Calculated properties

We ran EV93 on monoclinic AuAgBr5 (gold silver bromide) [C2/m] (biaxially strained by +1.6% in the (100) plane) and found that its DOS within ~0.2 eV of EF is 0.392 states/eV per atom. When cubic ZnTe (zinc telluride) [F-43m] is calculated with AMSET (on r2SCAN's bands), the μe in the photovoltaic cell is 710.7 cm² V⁻¹ s⁻¹ and the hole mobility μp in the solar cell is 103.3 cm² V⁻¹ s⁻¹. We ran MACE-MPA-0 (machine-learned potential) on trigonal Al2BPAs2 [P3m1] (biaxially strained by -0.5% in the (0001) plane) and found that its strain-induced change in total energy is 0.393 meV atom⁻¹ and its mean in-plane stress (negative in compression) is -0.644 GPa. When H at an interstitial site in monoclinic Sr5Ge2N6 [C2/c] (atomic chemical potentials pinned by the products of host decomposition) is calculated with r2SCAN with HSE06 band edges, the formation energy at the VBM for charge state +1 is -0.82 eV and the formation energy at the VBM for charge state -1 is 3.30 eV. When rhombohedral NaCeTi2O6 (sodium cerium titanium oxide) [R32] is calculated with r2SCAN+U, the electron density-of-states effective mass is 1.1 mₑ, the effective density of states in the conduction band at 300 K is 3e+19 cm⁻³, the energy distance to the next-lowest conduction band with the same spin orientation is 0.00 eV, the energy offset to the CBM of the other spin channel is 0.07 eV, the hole effective mass is 19 mₑ and the density of states effective mass of holes is 6.8 mₑ. We ran DFT-HSE06 on a (10-10) slab of hexagonal YNiIn intermetallic [P-62m] (19.1 Å thick) (remark: doubtful: it includes the strain energy of another functional's geometry) and found that its γ_surf is 1.46 J/m². When trigonal Ag4GaAl2 intermetallic [P3m1] is calculated with DFT-r2SCAN, the bulk elastic modulus is 99 GPa. When monoclinic ZrGeCl6 [C2/m] is calculated with r2SCAN+rVV10, the energy above hull (E_hull) is 35 meV atom⁻¹, the cohesion energy is 3.92 eV/atom and the density is 2.99 g/cm^3. We ran DFT-r2SCAN on monoclinic Sc8Co2Bi intermetallic [C2/m] and found that its mean atoms-in-molecules (AIM) basin volume for Sc is 15.7 Å³, its mean atoms-in-molecules (AIM) basin volume for Co is 35.3 Å³ and its mean atoms-in-molecules (AIM) basin volume for Bi is 44.6 Å³. When monoclinic BaVO6As [P21/c] (600 K) is calculated with DFT-r2SCAN, the size of cubic forces relative to harmonic forces in per cent for classical thermal motion is 22, the 4ph percentage of the scattering rate of heat-carrying modes is 24 and the 100 × κC/(κP + κC) is 46. When orthorhombic Tl2H2I3Br [Fmm2] (biaxially strained by -1% in the (001) plane) is calculated with DFT-HSE06, the min. optical phonon freq. at Γ (imag. as negative) is 16.74 cm⁻¹. As measured, Cu2Te (phase not stated) has an optical gap of 1.04 eV (approximate value, optical). We ran r2SCAN+D4 on Cu2Te [P-3m1] and found that its computed energy gap is 0.00 eV. When a (110) slab of tetragonal Mg5La4Y intermetallic [P4/mmm] (11.0 Å thick) is calculated with BLYP (remark: doubtful), the DOS within ~0.2 eV of EF is 1.136 states/eV per atom. When positive charge carriers (holes) in half-Heusler CuMgSb [F-43m] is calculated with HSE06 + SOC, the largest ratio of power factor to scattering time at 300 K is 1.1 ×10¹⁰ W/(m K² s), the largest ratio of power factor to scattering time at 600 K is 4.9 ×10¹⁰ W/(m K² s) and the largest ratio of power factor to scattering time at 900 K is 11 ×10¹⁰ W/(m K² s). When RbBe2P3O10 [C2/c] (at 600 K) is calculated with DFT-r2SCAN, the single-grain lattice thermal conductivity κl (a axis, 100 nm grain) is 2.0 W/(m·K), the phonon thermal conductivity in the b direction inside one 100 nm grain is 1.4 W/(m·K) and the lattice thermal conductivity κL of an individual 100 nm crystallite along the c axis is 1.2 W/(m·K). When a Cl-on-O antisite defect in triclinic AuSeO3Cl [P-1] (chemical potentials from equilibrium with the compound's decomposition products, position 2i, (x, y, z) = (0.34, 0.65, 0.05)) is calculated with r2SCAN+rVV10 with HSE06 band edges (remark: further charges may be stable), the formation energy at the VBM for charge state +1 is -0.53 eV and the formation energy at the VBM for charge state -1 is 4.80 eV.